At the HSE level, In5AlN6 in Cmmm shows a volume of the conventional unit cell of 285.2 Å³ and a number of atoms in the cell of 24.
At the GGA-PBEsol level, Zr2AgAl in I4/mmm shows a volume of the conventional unit cell (Z = 2) of 151.6 Å³ and a volume per atom of 18.95 Å³.
At the r²SCAN-L level, rhombohedral caesium germanium chloride in R3m shows a volume of the conventional unit cell (hexagonal axes, 15 atoms) of 482.8 Å³ and a volume per atom of 32.19 Å³.
At the GGA-PBE level, Sc2TaNbO8 in C2 shows a volume of the conventional unit cell of 270.7 Å³, a number of formula units Z of 2 and a volume per atom of 11.28 Å³.
At the vdW-DF-cx level, MgZnGeS4 in I-4 shows a volume of the conventional unit cell (14 atoms) of 302.0 Å³ and a volume per atom of 21.57 Å³.
At the WC level, NiPbH6 in R-3m shows a volume of the conventional unit cell (hexagonal axes) of 208.5 Å³, a number of formula units Z of 3 and a volume per atom of 8.686 Å³.
According to r²SCAN+rVV10, C17H13BrN4O2S in P-1 has a volume of the conventional unit cell of 771.4 Å³, a number of atoms in the cell of 76 and a volume per atom of 10.15 Å³.
According to EAM (force field), Au3Ag in I4/mmm has a volume of the conventional unit cell of 134.4 Å³ and a number of formula units Z of 2.
According to r²SCAN+rVV10, TlZn3PTe3 in R3m has a volume of the conventional unit cell (hexagonal axes) of 667.4 Å³ and a number of atoms in the cell of 24.
According to GGA-PBEsol, ordered ScGa0.5Al0.5O3 in R3 has a volume of the conventional unit cell (hexagonal axes) of 309.0 Å³ and a number of atoms in the cell of 30.
According to HSE, Al2N3H3 in Imm2 has a volume of the conventional unit cell (16 atoms) of 145.0 Å³ and a volume per atom of 9.060 Å³.
At the r²SCAN level, CrRh in P4/mmm shows a volume of the conventional unit cell of 25.20 Å³ and a number of formula units Z of 1.
At the PET-OMAD-S (machine-learned potential) level, Pb3Mg2S5 in R-3m shows a volume of the conventional unit cell (hexagonal axes, 30 atoms) of 668.1 Å³.
At the r²SCAN level, Fr2KLaI6 in Fm-3m shows a volume of the conventional unit cell of 2182 Å³ and a number of atoms in the cell of 40.
According to r²SCAN, LiCeIrSi2 in P4/nmm has a volume of the conventional unit cell (Z = 2) of 177.9 Å³.
At the r²SCAN level, NaTaO3 (sodium tantalum oxide) in R3m shows a volume of the conventional unit cell (hexagonal axes, 15 atoms) of 184.3 Å³ and a volume per atom of 12.29 Å³.